DFT results

We ran r2SCAN on Hf₄TaC₄N in C2/m, No. 12 and found that its density is 13.24 g/cc, its energy above the convex hull of competing phases is 0 meV per atom, its crystal binding energy relative to isolated atoms is 8.09 eV atom⁻¹ and its total density of states (TDOS) at EF is 0.21 per eV per atom. When calcium magnesium silicide (CaMgSi) in Pnma, No. 62 is calculated with r2SCAN, the shear modulus of elasticity is 44 GPa and the Young's modulus is 104 GPa. When a defect pair of F incorporated on the O sublattice and an O vacancy defect in α-quartz silica is calculated with r2SCAN, the E(+1/0) - E_VBM is 4.08 eV and the E(0/-1) - E_VBM is 4.56 eV. When C incorporated on the O sublattice in lithium metagermanate (Li₂GeO₃) in Cmc2₁, No. 36 (site 4a at 0 0.37 0.86) is calculated with r2SCAN with HSE06 band edges (remark: further charges may be stable), the E(+4/0) - E_VBM is 2.03 eV, the E_CBM - E(+4/0) is 3.64 eV, the E(0/-1) - E_VBM is 3.02 eV, the E_CBM - E(0/-1) is 2.65 eV and the E(-1/-2) - E_VBM is 4.97 eV. When YNi4Si6 in I-42m is calculated with r2SCAN, the density of states N(E) averaged over approximately EF ± 0.4 eV is 0.370 states/eV per atom. We ran r2SCAN on AgZn₆Ga₅ in Pmmm, No. 47 and found that its formation energy per atom is 0.1 eV atom⁻¹. We ran r2SCAN with HSE06 band edges on Nb on Mo's site in Na2LuMoO4(PO4) in Ibca (remark: further charges may be stable) and found that its no-phonon line energy for electron trapping by the defect in charge state 0 is 3.62 eV, its relaxation energy for electron capture in charge state 0 is 1.28 eV, its mean energy of the phonons coupled to electron capture by a center of charge 0 is 65 meV, its lower limit on the Huang–Rhys factor for electron capture by a center of charge 0 is 19.7, its configuration-coordinate crossing-point barrier for electron capture by the 0 charge state is 1.07 eV and its PL peak position for radiative electron capture by the 0 charge state is 2.34 eV. We ran r2SCAN and r2SCAN+rVV10 on Mg3In2Se6 in R3 and found that its maximum polar-mode LO frequency ωLO is 341 cm⁻¹. When MgSc₂O₄ in Fd3̄m, No. 227 is calculated with derived from the study of a defect (r2SCAN, against HSE06's band edges), and from the study of self-trapping (r2SCAN, with the carrier's self-interaction removed), the ΔE for replacing h⁺ with H⁺ is -1.29 eV. When Y3Co4B4C3 in I4/mmm is calculated with r2SCAN (remark: metallic, and in good metals electrons carry most of the heat), the ratio of bulk to shear moduli (K/G) is 1.93, the vl is 6.96 km s⁻¹, the vt is 3.85 km s⁻¹, the Debye-averaged speed of sound is 4.29 km s⁻¹, the characteristic Debye temperature Θ is 566 K and the minimum lattice thermal conductivity is 1.6 W/m-K. When C₂₈H₁₈Br₄CoF₂N₂O₂ in C2, No. 5 is calculated with HSE06, the theoretical smallest direct gap is 3.12 eV. We ran r2SCAN on SrPt₂Ga₂ in P4/nmm, No. 129 and found that its ε1 at 633 nm is -9.4 and its imaginary part of the relative permittivity at 633 nm is 15.